First-principles data

## Ni1 Pd6 Rh1 [P4/mmm]
r2SCAN results
conventional cell volume: 115.2 Å³
number of atoms in the cell: 8

## Cu1 Gd1 O3 [Pbcm]
r2SCAN results
unit-cell volume (Z = 4): 250.0 Å³

## As6 Ru7 Zr4 [Im3̄m]
revTPSS results
unit cell volume (Z = 2): 530.1 Å³
volume per atom: 15.59 Å³

## KGaH4 [Cmcm]
r2SCAN results
unit-cell volume: 415.7 Å³
number of formula units Z: 4

## In4AlPSb4 [R3m]
HISS results
unit-cell volume (hexagonal axes): 940.2 Å³
number of atoms in the cell: 30
volume per atom: 31.34 Å³

## La2 Sc1 Se9 Y3 [P3m1]
r2SCAN results
unit cell volume: 412.2 Å³
number of formula units Z: 1

## Hf1 Si4 Ti2 V1 [Pmm2]
r2SCAN results
unit cell volume: 121.4 Å³
number of formula units Z: 1

## Ag4 Bi3 Ca4 Sb1 [I4mm]
LDA results
unit cell volume: 587.7 Å³
number of atoms in the cell: 24

## Al1 Ga1 In1 N3 [P3m1]
SCAN results
volume of the conventional unit cell (Z = 1): 60.16 Å³
volume per atom: 10.03 Å³

## Bi1 Cs1 O6 W1 [Imma]
r²SCAN+U results
volume of the conventional unit cell (Z = 4): 589.7 Å³

## As1 Fe2 [P4/nmm]
r²SCAN+D4 results
unit cell volume (Z = 2): 82.86 Å³

## Co3 Mn1 Y2 [R3̄m]
PBEsol results
volume of the unit cell (hexagonal axes, 18 atoms): 265.3 Å³
volume per atom: 14.74 Å³

## Cr1 O2 [Pa3̄]
r²SCAN+rVV10 results
unit cell volume: 104.0 Å³
number of atoms in the cell: 12

## cubic NbN
PBE+D3 results
unit-cell volume: 84.24 Å³
number of atoms in the cell: 8

## Bi3 Ga1 Hf2 [P4̄m2]
r²SCAN+SOC results
conventional cell volume: 144.4 Å³
number of formula units Z: 1
volume per atom: 24.07 Å³

## Al3 Ga1 P4 [P3m1]
PET-MAD-S 1.6 (machine-learned potential) results
cell volume: 164.1 Å³
number of formula units Z: 1